First-principles data

YPd6Al (space group P4/mmm) was studied in r²SCAN, where its volume equals 15.9 Å^3/atom. Na substituting for Sr in SrAl$_4$O$_7$ (strontium dialuminate) (space group No. 15) (sublattice concentration 1/4) was studied in PET-OMat-S (machine-learned potential), where its substitution energy equals 3.87 eV.